When orthorhombic BaSrMg2SiGe (space group Imm2) is calculated with DFT-PBEsol, the E_f is -0.50 eV per atom.

When trigonal RbGaSbH (space group P3m1) is calculated with r2SCAN+D3(BJ), the E_f is -0.43 eV per atom.

When triclinic C30H38N6O4 (space group P-1) is calculated with r2SCAN+rVV10, the E_f is -0.18 eV per atom.

When La6InPb2 (space group P-62m) is calculated with r2SCAN+SOC, the E_f is -0.59 eV per atom.

When tetragonal Th3Si2 (space group P4/mbm) is calculated with SCAN, the E_f is -0.63 eV per atom. Experiment gives Th3Si2 (P4/mbm) a formation enthalpy of -284.9 kJ/mol (tetragonal, 298 K).

We ran DFT-r2SCAN on cubic Sr2YNbO6 (space group Pn-3) and found that its E_f is -3.36 eV per atom.

When rhombohedral Cs2Pa3OsO12 (space group R-3m) is calculated with DFT-r2SCAN, the E_f is -2.84 eV per atom.

When NaLiYb2F8 (space group Cmcm) is calculated with DFT-r2SCAN, the E_f is -3.79 eV per atom.